Computed values

Q: What does EAM (force field) give for Ta6W5Mo (Immm)?
A: The volume of the unit cell is 402.3 Å³, the number of formula units Z is 2 and the volume per atom is 16.76 Å³.